Simulation summary

* Bi$_3$AsSe$_3$ [R3m]: SCAN volume of the conventional unit cell (hexagonal axes) 685.3 Å³, number of atoms in the cell 21